DFT results

NiV2O6 [P-1], at 600 K; r2SCAN+U; third-order force as a percentage of the second-order force for classical thermal displacements 21; four-phonon share of heat-carrying phonon scattering in per cent 11; percentage contribution of tunneling to thermal conductivity 25